Simulation summary

Zn2TaN3 (space group Cmc21) | r²SCAN | elastic stiffness C44 58.3 GPa | elastic stiffness C55 55.9 GPa | elastic stiffness C66 58.9 GPa
Sn₃SrS₄ (space group No. 6) | r2SCAN+rVV10 | elastic stiffness C44 39.6 GPa | elastic stiffness C55 16.5 GPa | elastic stiffness C66 29.6 GPa | elastic stiffness C15 -11.2 GPa | elastic stiffness C25 8.0 GPa | elastic stiffness C35 4.5 GPa
ZnAuMgSc (space group No. 216) | r²SCAN | elastic stiffness C11 115 GPa | elastic stiffness C12 78.1 GPa | elastic stiffness C44 63.5 GPa
C₈H₁₄INO₂Si (space group No. 4) | r2SCAN+rVV10 | elastic stiffness C11 20.6 GPa | elastic stiffness C12 2.7 GPa | elastic stiffness C13 9.5 GPa | elastic stiffness C22 21.1 GPa | elastic stiffness C23 7.1 GPa | elastic stiffness C33 19.1 GPa